## HgCu2SiSeTe3 (Cm)
SevenNet-0 (machine-learned potential) results
unit cell volume: 436.7 Å³
number of atoms in the cell: 16